First-principles data

crystal	symmetry	method	remark	result
ZrVCr4	F-43m	r²SCAN	-	cell volume 328.0 Å³; number of atoms in the cell 24; volume per atom 13.67 Å³
Cu2Sn3Cl8	C2/m, #12	r2SCAN+rVV10	-	conventional cell volume (26 atoms) 674.7 Å³
SrMoS3	Pm-3m, #221	AM05	-	conventional cell volume 104.3 Å³; number of formula units Z 1; volume per atom 20.87 Å³
CaMgGe2P4	I-4, #82	r²SCAN	-	conventional cell volume (16 atoms) 364.9 Å³
Cs2NpI6	Fm-3m, #225	MS-PBEl	-	unit-cell volume 1971 Å³; number of atoms in the cell 36
YCu3Ga2	P6_3/mmc, #194	r2SCAN+rVV10	-	unit cell volume 190.1 Å³; number of formula units Z 2; volume per atom 15.84 Å³
Eu3Ni4Ga4	I-43m, #217	PBE+U	-	unit cell volume 425.9 Å³; number of formula units Z 2
Cd2AsCl	R3m, #160	RPBE	doubtful: it relaxed to a cell whose proportions differ from the given one's by over 8%	unit cell volume (hexagonal axes) 421.5 Å³; number of formula units Z 3
YCu4Al8	I4/mmm, #139	r²SCAN	-	unit cell volume (Z = 2) 389.0 Å³
TiVCrN3	P3m1, #156	SevenNet-0 (machine-learned potential)	doubtful: it relaxed to a cell whose proportions differ from the given one's by over 8%	cell volume V 53.82 Å³; number of formula units Z 1; volume per atom 8.970 Å³
RbZn7Sc15HfO32	Cm, #8	r2SCANh	-	unit cell volume (Z = 2) 1370 Å³; volume per atom 12.23 Å³
Sn5Ge7	P3, #143	PBE	-	volume of the conventional unit cell (12 atoms) 345.7 Å³
LiBi	P4/mmm, #123	PBE+D3	-	unit cell volume 46.04 Å³; number of atoms in the cell 2
BaScTe2F	P4/mmm, #123	PET-MAD-S 1.6 (machine-learned potential)	-	unit-cell volume 143.0 Å³; number of atoms in the cell 5; volume per atom 28.61 Å³
Ag2BiAlSe4	Pmn2_1, #31	r2SCAN+rVV10	-	unit cell volume 428.8 Å³; number of formula units Z 2
CaAl2Te4	P4/nbm, #125	HSEsol	-	volume of the unit cell 426.3 Å³; number of formula units Z 2
Mg4SnSiO8	F-43m, #216	PET-OMat-S (machine-learned potential)	-	volume of the unit cell 601.0 Å³; number of formula units Z 4
Y3Pd4Al2	C2/m	r²SCAN	-	conventional cell volume (18 atoms) 366.3 Å³; volume per atom 20.35 Å³
PtNi5Al6	Cmmm, #65	MACE-MPA-0 (machine-learned potential)	-	unit cell volume 299.7 Å³; number of atoms in the cell 24; volume per atom 12.49 Å³
aluminium phosphate	I-4, #82	SevenNet-0 (machine-learned potential)	-	unit cell volume 194.7 Å³; number of formula units Z 2
Ta2Co2Al	P4/mbm, #127	PET-OMat-S (machine-learned potential)	-	cell volume (10 atoms) 145.3 Å³; volume per atom 14.54 Å³
Y2P2TeSe	P-1	PBEsol	-	cell volume V 261.7 Å³; number of formula units Z 2; volume per atom 21.81 Å³
NiRhGaGe	R3, #146	r²SCAN	-	cell volume V (hexagonal axes, Z = 12) 641.3 Å³
GeSi2	P-3m1, #164	r²SCAN	-	unit cell volume 125.3 Å³; number of atoms in the cell 6
ScNi2Ge3	I4/mmm, #139	PBEsol	-	unit-cell volume 366.5 Å³; number of formula units Z 4
TaNb2C3	I4/mmm, #139	PET-MAD-S 1.6 (machine-learned potential)	-	unit cell volume (12 atoms) 135.2 Å³
In2YSi2	I4/mmm, #139	PBEsol	-	volume of the conventional unit cell 219.8 Å³; number of formula units Z 2
CuGa2SbS2	I-4m2, #119	PET-MAD-S 1.6 (machine-learned potential)	-	unit cell volume (12 atoms) 263.3 Å³; volume per atom 21.94 Å³
Sc2As	P4/nmm, #129	PBE	-	volume of the unit cell (Z = 2) 120.1 Å³; volume per atom 20.01 Å³
CsCl-type thallium(I) chloride	-	optB86b-vdW	-	unit cell volume (2 atoms) 55.46 Å³; volume per atom 27.73 Å³
SrMg2La	Fm-3m	PBEsol	-	unit-cell volume (Z = 4) 518.1 Å³
Pd5SnTe2	Fmmm, #69	rev-vdW-DF2	-	unit cell volume 635.6 Å³; number of atoms in the cell 32